{"formula": "ordered In0.2Ga0.8N", "sg": "I-4m2", "xc": "hybrid DFT (HSE06)", "enthalpy of formation [eV atom⁻¹]": -0.39}
{"formula": "rutile germania", "sg": "P4_2/mnm", "case": "complex of the germanium vacancy and substitutional silicon on the germanium site", "xc": "hybrid DFT (HSE06)", "remark": "Si_Ge–v_Ge(+2) can rearrange into a lower defect; Si_Ge–v_Ge can rearrange into a lower defect; v_Ge(0) can rearrange into a lower defect; the host may rearrange around v_Ge(0); v_Ge can rearrange into a lower defect", "E_b (p-type limit, E_F = E_v, positive if bound) [eV]": 0.16}
{"formula": "Tl4O3", "sg": "P2_1/m", "xc": "r²SCAN+SOC", "remark": "The undoped crystal's own electrons and holes change the coefficient by 10 μV/K or more up to 10¹⁸ per cm³ at 900 K, and the second set's often at heavier doping and lower temperature too. Those values hang on the gap, and on giving electrons and holes the same relaxation time. r2SCAN usually makes a gap too narrow. HSE06 gives these bands a gap of 1.19 eV", "equilibrium electron-hole pair density of the undoped crystal at 600 K [per cm³]": 1e+16, "equilibrium electron-hole pair density of the undoped crystal at 900 K [per cm³]": 4.1e+17}
{"formula": "Ca0.54Zr0.07Si0.15B0.24 amorphous alloy", "xc": "DFT (r2SCAN)", "remark": "a learned potential made the glass", "density ρ [g/cm3]": 2.165, "formation energy E_f [eV atom⁻¹]": -0.178}
{"formula": "LiSc3Br8", "sg": "R-3m", "case": "Li migration by the interstitial mechanism, path: the easiest", "xc": "r²SCAN+rVV10 on a learned potential's paths", "diffusion energy barrier [eV]": 0.38}
{"formula": "ZnH2Se2O8", "sg": "P2_1/c", "xc": "DFT (r2SCAN)", "ΔE(VB1–VB2) [eV]": 0.00}
{"formula": "Co2PdPt3", "sg": "P4/mmm", "xc": "DFT (r2SCAN)", "stiffness matrix element C11 [GPa]": 436, "stiffness matrix element C12 [GPa]": 97.2, "stiffness matrix element C13 [GPa]": 175, "stiffness matrix element C33 [GPa]": 309, "stiffness matrix element C44 [GPa]": 104, "stiffness matrix element C66 [GPa]": 50.1}
{"formula": "ordered La2NBr0.5Cl0.5", "sg": "P-6m2", "xc": "DFT (r2SCAN)", "product of resistivity and electron mean free path along the least favourable axis [×10⁻¹⁶ Ω m²]": 273}
{"formula": "CuAlTe2(001) [I-42d] on top of CuI(100) [F-43m], fit 2", "xc": "r²SCAN+rVV10", "remark": "not checked against measurements", "band offset VBM(CuAlTe2) − VBM(CuI) [eV]": -0.26, "band offset CBM(CuAlTe2) − CBM(CuI) [eV]": -0.23}
{"formula": "InGaAlTe4", "sg": "P-42_1m", "case": "ordered, space group P-4, 33% unlike pairs", "xc": "hybrid DFT (HSE06)", "remark": "doubtful: it includes the strain energy of another functional's geometry", "ΔE relative to the I-4 configuration [meV atom⁻¹]": 7.803}
{"formula": "C14 Laves phase NbFe2", "xc": "optB88-vdW", "average volume per atom [A^3/atom]": 12.8}
{"formula": "V2CrCo3Ga2", "sg": "Pn-3m", "xc": "DFT (r2SCAN)", "B_0 [GPa]": 193}